AgCaSr (Cmcm)
functional: MACE-MPA-0 (machine-learned potential)
volume of the conventional unit cell (12 atoms): 420.8 Å³

AgVO5Te (Pbcm)
functional: r2SCAN+U
unit cell volume: 448.3 Å³
number of formula units Z: 4

SrB4O7 (Fmm2)
functional: r2SCAN
unit-cell volume (Z = 4): 397.9 Å³

indium monotelluride (F-43m)
functional: r2SCAN+rVV10
conventional cell volume: 333.8 Å³
number of atoms in the cell: 8

KCuF3 (P4/mbm)
functional: r2SCAN
unit cell volume: 132.7 Å³
number of formula units Z: 2

TlGeS3 (P-31m)
functional: LDA
unit cell volume (Z = 2): 218.6 Å³

Al2OsB2 (P4/mbm)
functional: optB86b-vdW
unit cell volume: 105.1 Å³
number of formula units Z: 2
volume per atom: 10.51 Å³

NbTi6N7 (R-3)
functional: r2SCAN
unit-cell volume (hexagonal axes, Z = 3): 405.7 Å³
volume per atom: 9.660 Å³